Within PBEsol+U, PtHgF6 (R-3) is found to have a unit cell volume (hexagonal axes, 24 atoms) of 341.5 Å³.
MnRbN (#129) was studied in r2SCAN+rVV10, where its conventional cell volume (Z = 2) equals 137.6 Å³.
Within r2SCANh, Ag16GaB15Se32 (I-4) is found to have a unit cell volume (Z = 2) of 2474 Å³.
Ti<sub>4</sub>CN<sub>2</sub> (#139) was studied in r2SCAN+SOC, where its volume of the conventional unit cell (Z = 2) equals 153.9 Å³.